Calculated properties

La3YO6 in P3m1; PBE; unit cell volume: 159.7 Å³; number of formula units Z: 1; volume per atom: 15.97 Å³
Cu2HgSiSeTe3 in Cm; SevenNet-l3i5 (machine-learned potential); unit cell volume: 438.3 Å³; number of atoms in the cell: 16